First-principles data

C₈H₈O₃ (space group Cc, no. 9) was studied in HSE, where its calculated least direct gap equals 4.20 eV and its calculated band gap with spin-orbit coupling equals 4.20 eV.
Within r²SCAN+rVV10, BiIrCl₆ (space group C2, no. 5) is found to have a band centre from the valence band top (filled shells, Cl 3p) of -3.40 eV.